Computed values

| Crystal | Space group | Method | Result |
|---|---|---|---|
| Ca6N3H2I | #164 | r2SCAN shifted to the HSE06 gap + spin-orbit coupling | theoretical E_onset − E_g 0.75 eV; photon energy at which the direct absorption coefficient reaches 10 μm⁻¹ 3.60 eV; direct optical absorption coefficient α at λ = 589 nm 0.00 per μm; theoretical maximum power conversion efficiency of a 0.5 μm thick solar cell from direct absorption 1.9 % |
| Mg6ScLa | #123 | DFT (r2SCAN) | g(E_F) 0.94 per eV per atom |